First-principles data

We ran r2SCAN on Pd3HgH (Pm-3m) and found that its atomic volume is 13.4 Å^3/atom.